DFT results

compound  symmetry  case  functional  result
KLiBe2H6  C2  -  PBEsol, harmonic  PBEsol zero-point energy 143.7 meV atom⁻¹; vibrational entropy at 298 K (PBEsol) 124 J/(mol K); constant-volume heat capacity at 298 K (PBEsol, harmonic approximation) 124 J/(mol K)
TbAgS2  P-42_1m  -  PBEsol, harmonic, at constant volume  constant-volume heat capacity at 298 K (PBEsol, harmonic approximation) 93.6 J/(mol K)
HfTa2Ge2  P4/mbm  element: Ge  a learned potential, harmonic, at constant volume, on a structure that the potential relaxed and DFT didn't  harmonic phonon heat capacity at 298 K calculated with a machine-learned potential 117.5 J/(mol K)
Na3AgBr4  Pm-3m  element: Ag  r²SCAN+rVV10, harmonic, at constant volume  harmonic vibrational heat capacity at 298 K calculated with r2SCAN 194.4 J/(mol K)